Computed values

At the PBE level, Na2TaNbO6 [No. 146] shows a cell volume V (hexagonal axes, 30 atoms) of 399.3 Å³ and a volume per atom of 13.31 Å³.
According to r2SCAN, Ti4N3 [No. 65] has a cell volume V of 150.1 Å³ and a number of formula units Z of 2.